Simulation summary

crystal  symmetry  theory  remark  net magnetic moment [μB per atom]
L12 Pt3Sn  Pm-3m  LDA  -  0.00
LiBaAs  P-6m2  HSEsol  -  0.00
tetragonal CsNaCaSiO<sub>4</sub>  I-4  r²SCAN  -  0.00
B2 Nb2 Tc1  P4/mbm, #127  r²SCAN  -  0.00
TlThSbO6  P312  r²SCAN+rVV10  -  0.00
tetragonal CaMnPtGe<sub>2</sub>  P4/nmm  r²SCAN  -  0.00
cubic K<sub>8</sub>Li<sub>6</sub>Be<sub>6</sub>SiF<sub>30</sub>  Pm-3  r²SCAN+rVV10  -  0.00
orthorhombic Na<sub>3</sub>AsS<sub>4</sub>  Pmn2<sub>1</sub>  r²SCAN  -  0.00
monoclinic GeB<sub>5</sub>O<sub>7</sub>F<sub>3</sub>  Cc  GGA-PBEsol  -  0.00
Zn3CoScO6  R3m  r²SCAN+U  -  0.00
alpha-MnTe  -  HSE06+D3  -  0.00
Ag2CdO(CO3)  Pmn21  r²SCAN+rVV10  -  0.00
cubic MoSBr  F-43m  r²SCAN+D4  -  0.00
triclinic Sr<sub>2</sub>Sc<sub>2</sub>(B<sub>2</sub>O<sub>5</sub>)(BO<sub>3</sub>)<sub>2</sub>  P-1  r²SCAN  -  0.00
K3Gd2Cu2Mo4O20  P1  r²SCAN  the magnetic order is undecided  0.48
monoclinic Sr<sub>2</sub>BiFeO<sub>6</sub>  C2/m  r²SCAN+U  -  0.00